Simulation summary

Q: What does r²SCAN give for Ag6F5 (No. 12)?
A: The energy above the convex hull is 19 meV/atom, the E_coh per atom is 3.03 eV per atom, the DOS(EF) is 0.14 per eV per atom, the bare Sommerfeld coefficient is 3.6 mJ/(mol K²) and the crystallographic density Dx is 7.79 g/cc.